Simulation summary

crystal & space group & functional & result \\
\hline
GaAlAsP & R3m & r2SCAN & ρ 3.89 g/cc; E_hull (compound itself excluded from the hull) 15 meV/atom; cohesive energy 3.76 eV/atom \\
K₂Cu₃Br₅ & C2/m & r2SCAN & ρ 4.335 g/cc; mean distance to the closest neighbouring atom 2.637 Å; unit cell dimension a 14.48 Å; unit cell dimension b 4.054 Å; lattice parameter c 9.512 Å; cell angle beta (conventional cell) 113.5 ° \\